Simulation summary

r²SCAN+rVV10 gives InAsSe (No. 2) a formation enthalpy of -0.42 eV/atom. MS1 gives ZrTa2Mo6 (No. 162) a formation enthalpy of -0.05 eV/atom.